{"formula": "Fe4PtNi", "sg": "Cmmm", "case": "+0.8% biaxial strain in the (001) plane", "xc": "DFT (PBEsol)", "maximum first-shell Ni–neighbour separation r_max [Å]": 2.606, "strain along the (001) plane normal [%]": -1.281}